Calculated properties

[DFT-LDA] ordered Si0.5Ge2.5P4 (Pm, monoclinic): cell volume V (14 atoms) = 303.0 Å³
[GGA-PBEsol] Al1 Ni5 (Cmmm, orthorhombic): unit cell volume (12 atoms) = 128.4 Å³
[HSE06+D3] HgIn2Se4 (P-4m2): unit-cell volume (Z = 1) = 202.0 Å³, volume per atom = 28.85 Å³
[PET-OMat-S (machine-learned potential)] Ga1 Si1 Y2 (Pm, monoclinic): cell volume (4 atoms) = 91.62 Å³, volume per atom = 22.90 Å³